{"compound": "Au4TiSc", "space_group": "P4/mmm", "method": "r2SCAN", "mean Bader basin volume V_Bader of Sc [Å3]": 10.1, "mean Bader basin volume V_Bader of Ti [Å3]": 10.2, "mean Bader basin volume V_Bader of Au [Å3]": 21.3}
{"compound": "Cu4Pd15Fe", "space_group": "P4/mmm", "method": "r2SCAN", "mean Bader basin volume V_Bader of Fe [Å3]": 10.5, "mean Bader basin volume V_Bader of Pd [Å3]": 15.2, "mean Bader basin volume V_Bader of Cu [Å3]": 11.2}
{"compound": "Mg2RuAl3", "space_group": "P63/mmc", "method": "r2SCAN", "mean Bader basin volume V_Bader of Mg [Å3]": 6.3, "mean Bader basin volume V_Bader of Ru [Å3]": 40.1, "mean Bader basin volume V_Bader of Al [Å3]": 15.9}
{"compound": "LiCaMgSiN3", "space_group": "C2/m", "method": "r2SCAN", "mean Bader basin volume V_Bader of Li [Å3]": 3.3, "mean Bader basin volume V_Bader of Ca [Å3]": 12.3, "mean Bader basin volume V_Bader of Mg [Å3]": 5.1, "mean Bader basin volume V_Bader of Si [Å3]": 3.3, "mean Bader basin volume V_Bader of N [Å3]": 19.0}
{"compound": "Mn23Lu6", "space_group": "Fm-3m", "method": "r2SCAN", "mean Bader basin volume V_Bader of Lu [Å3]": 18.3, "mean Bader basin volume V_Bader of Mn [Å3]": 16.7}
{"compound": "RhKRbF6", "space_group": "P3m1", "method": "r2SCAN", "mean Bader basin volume V_Bader of Rb [Å3]": 22.9, "mean Bader basin volume V_Bader of K [Å3]": 19.2, "mean Bader basin volume V_Bader of Rh [Å3]": 10.4, "mean Bader basin volume V_Bader of F [Å3]": 14.3}
{"compound": "In2Co3V", "space_group": "P4/mmm", "method": "r2SCAN", "mean Bader basin volume V_Bader of V [Å3]": 10.1, "mean Bader basin volume V_Bader of Co [Å3]": 13.8, "mean Bader basin volume V_Bader of In [Å3]": 16.4}
{"compound": "CdP15", "space_group": "P-1", "method": "r2SCAN+rVV10", "mean Bader basin volume V_Bader of Cd [Å3]": 20.9, "mean Bader basin volume V_Bader of P [Å3]": 20.0}
{"compound": "C12H4Br4O2", "space_group": "P2_1/c", "method": "r2SCAN+rVV10", "mean Bader basin volume V_Bader of C [Å3]": 10.0, "mean Bader basin volume V_Bader of H [Å3]": 4.9, "mean Bader basin volume V_Bader of O [Å3]": 17.7, "mean Bader basin volume V_Bader of Br [Å3]": 34.1}
{"compound": "Al5Co6Mn", "space_group": "Cmmm", "method": "r2SCAN", "mean Bader basin volume V_Bader of Mn [Å3]": 10.5, "mean Bader basin volume V_Bader of Co [Å3]": 16.8, "mean Bader basin volume V_Bader of Al [Å3]": 5.1}
{"compound": "CoSeO3·H2O", "space_group": "P2_1/c", "method": "r2SCAN+U+rVV10", "mean Bader basin volume V_Bader of Co [Å3]": 9.3, "mean Bader basin volume V_Bader of H [Å3]": 1.7, "mean Bader basin volume V_Bader of Se [Å3]": 15.8, "mean Bader basin volume V_Bader of O [Å3]": 14.2}
{"compound": "Be13La", "space_group": "Fm-3c", "method": "r2SCAN", "mean Bader basin volume V_Bader of La [Å3]": 20.0, "mean Bader basin volume V_Bader of Be [Å3]": 9.3}